Computed values

compound & symmetry & theory & remark & result \\
\hline
In$_{2}$ClF & Pmc2$_{1}$, orthorhombic & r2SCAN+rVV10 & - & crystal density 4.84 g/cc; formation energy with respect to competing phases 67 meV/atom; E$_{coh}$ 3.26 eV/atom \\
ZnLaSc$_{4}$ & Pmma, orthorhombic & PBEsol & - & crystal density 4.300 g/cc; average nearest-neighbour interatomic distance 2.864 angstrom; lattice parameter along the a axis 8.838 angstrom; b-axis lattice constant 4.406 angstrom; lattice constant c 7.618 angstrom; d$_{avg}$ (Sc site to first-shell neighbours) 3.239 angstrom \\
SrZrBi2O8 & C2/m & r2SCAN & - & crystal density 6.928 g/cc; average nearest-neighbour interatomic distance 2.125 angstrom; lattice parameter along the a axis 7.332 angstrom; b-axis lattice constant 6.959 angstrom; lattice constant c 6.809 angstrom; conventional-cell β 90.01 degrees \\
SnGaAgO$_{2}$ & P-1, triclinic & r2SCAN+rVV10 & - & crystal density 7.43 g/cc; formation energy with respect to competing phases 64 meV/atom; E$_{coh}$ 4.38 eV/atom; density of states at the Fermi level 0.10 per eV per atom \\
Ca$_{2}$Sr$_{2}$Ba$_{3}$ & C2/m, monoclinic & r2SCAN & - & crystal density 2.77 g/cc \\
ordered Cd$_{0.4}$Mg$_{0.6}$S$_{0.6}$Se$_{0.4}$ & R3m, rhombohedral & HSE06 & - & crystal density 3.642 g/cc; average nearest-neighbour interatomic distance 2.514 angstrom; lattice parameter along the a axis 4.145 angstrom; lattice constant c 50.72 angstrom; mean bond length between the Mg site and its 4 nearest neighbours 2.506 angstrom \\
HgC$_{4}$F$_{6}$ & P-1, triclinic & rev-vdW-DF2 & - & crystal density 3.74 g/cc; formation energy with respect to competing phases 485 meV/atom \\
AlTm$_{2}$Si$_{2}$ & Immm, orthorhombic & r2SCAN & - & crystal density 7.21 g/cc; formation energy with respect to competing phases -7 meV/atom; density of states at the Fermi level 0.45 per eV per atom \\
Al$_{5}$ZnZr$_{8}$ & Cmmm, orthorhombic & r2SCAN & - & crystal density 5.64 g/cc; formation energy with respect to competing phases -4 meV/atom; E$_{coh}$ 5.12 eV/atom; density of states at the Fermi level 0.51 per eV per atom \\
amorphous Si50La33Ti17 oxide & - & r2SCAN+rVV10 & a learned potential made the glass & volumetric mass density 4.13 g/cc \\
SnPt$_{2}$Y & P6$_{3}$/mmc, hexagonal & r2SCAN & - & crystal density 12.30 g/cc; formation energy with respect to competing phases -32 meV/atom; E$_{coh}$ 5.75 eV/atom; density of states at the Fermi level 0.44 per eV per atom \\
Pd12Cu3Sb4 & I-43d & r2SCAN & - & crystal density 10.82 g/cc; formation energy with respect to competing phases 79 meV/atom; E$_{coh}$ 4.03 eV/atom; density of states at the Fermi level 0.44 per eV per atom \\